DFT results

DFT (PBEsol) run on Au9Zn2Cu in Cmmm finished: conventional cell volume = 383.5 Å³, number of atoms in the cell = 24
DFT (r2SCAN) run on LiRuO2F2 in I41md finished: conventional cell volume = 247.0 Å³, number of atoms in the cell = 24, volume per atom = 10.29 Å³
DFT (r2SCAN) run on V2MoFe in Fm-3m finished: conventional cell volume = 205.6 Å³, number of atoms in the cell = 16
DFT (r2SCAN) run on Hf4NiAl in P4/mcc finished: conventional cell volume (12 atoms) = 228.4 Å³, volume per atom = 19.03 Å³
PET-MAD-S 1.6 (machine-learned potential) run on SrTaN2 in R-3m finished: conventional cell volume (hexagonal axes) = 159.3 Å³, number of atoms in the cell = 12, volume per atom = 13.28 Å³
DFT (r2SCAN) run on RbNbO2 in P63/mmc finished: conventional cell volume = 108.6 Å³, number of formula units Z = 2
DFT (PBE) run on zircon-type ScVO4 in I41/amd finished: conventional cell volume = 288.0 Å³, number of atoms in the cell = 24
r2SCANh run on Hf2TiO6 in Pca21 finished: conventional cell volume (Z = 4) = 391.3 Å³
SevenNet-0+D3(BJ) (machine-learned potential) run on SiSn in P-6m2 finished: conventional cell volume (4 atoms) = 107.4 Å³
DFT (r2SCAN) run on Sc2Cu2Ga in P4/mbm finished: conventional cell volume = 168.4 Å³, number of formula units Z = 2
DFT (r2SCAN) run on In2Ge2Ga2Te3Se3 in Amm2 finished: conventional cell volume (24 atoms) = 617.0 Å³, volume per atom = 25.71 Å³
DFT (PBE) run on ZrTi3Si3Ge in Pm finished: conventional cell volume = 128.9 Å³, number of atoms in the cell = 8
PET-OMAD-S (machine-learned potential) run on In4N3As in Pmm2 finished: conventional cell volume = 144.2 Å³, number of formula units Z = 1
DFT (PBE) run on BaCaPb in P63/mmc finished: conventional cell volume = 232.8 Å³, number of formula units Z = 2, volume per atom = 38.80 Å³
PBEsol+D3(BJ) run on 2H-SnS2 finished: conventional cell volume (3 atoms) = 63.08 Å³
DFT (r2SCAN) run on NbMo in Imm2 finished: conventional cell volume = 267.1 Å³, number of atoms in the cell = 16
DFT (PBE) run on tetragonal Pt2Si finished: conventional cell volume (6 atoms) = 95.16 Å³, volume per atom = 15.86 Å³
MACE-MPA-0 (machine-learned potential) run on double perovskite Ba2MgWO6 in Fm-3m finished: conventional cell volume = 557.0 Å³, number of atoms in the cell = 40
DFT (r2SCAN) run on TaW3Mo4 in Pmmm finished: conventional cell volume = 127.8 Å³, number of atoms in the cell = 8, volume per atom = 15.97 Å³
HISS+SOC run on Au4Ge in I4/m finished: conventional cell volume (Z = 2) = 173.7 Å³, volume per atom = 17.37 Å³
DFT (r2SCAN) run on MgIn5 in P-6m2 finished: conventional cell volume = 152.8 Å³, number of formula units Z = 1
DFT-LDA run on In6P3AsSb2 in P3m1 finished: conventional cell volume (12 atoms) = 338.0 Å³, volume per atom = 28.17 Å³
DFT (PBEsol) run on HfZrPt2AlBi in I-4 finished: conventional cell volume (24 atoms) = 501.2 Å³, volume per atom = 20.88 Å³
DFT (PBEsol) run on Y3Au2Mg3 in P-62m finished: conventional cell volume = 193.0 Å³, number of formula units Z = 1